Sn2Te3 (R-3m, no. 166) / rVV10 / unit cell volume (hexagonal axes, 15 atoms) 499.3 Å³